Simulation summary

LaPt$_{2}$Al$_{2}$ in I4/mmm by the RPA on formation and cohesion (on PBEsol's orbitals) -> compound formation energy from RPA total energies -1.13 eV per atom
CaEuF4 in I41/amd by r²SCAN -> total magnetic moment per atom 1.17 μ_B/atom
NaAsSe2 in Cc by r2SCAN+rVV10 -> density 4.12 g/cm^3, signed distance to the hull of all other phases (positive above) -34 meV atom⁻¹, cohesive energy per atom 3.04 eV per atom
matlockite-type BaFCl in P4/nmm by GLLB-SC -> direction-averaged hole mass m$_{h}$ (harmonic mean) 2.147 m_0
ScSn$_{3}$Cl$_{9}$ in R$\bar{3}$ by r2SCAN+rVV10 -> calculated energy gap 3.37 eV
ε-TiO by r2SCAN+U -> current spin polarization P (maximized over direction) 0.0 %, maximal altermagnetic spin-splitting energy 0.00 eV, average altermagnetic spin splitting 0.000 eV
K$_{2}$AgAlCl$_{6}$ in Fm$\bar{3}$m, (001)-plane biaxial strain: -0.8% by PBE (remark: doubtful) -> direction-averaged hole mass m$_{h}$ (harmonic mean) 0.996 m_0
TlGaS$_{2}$ in I$\bar{4}$m2 by HSEsol -> total magnetic moment per atom 0.00 μ_B/atom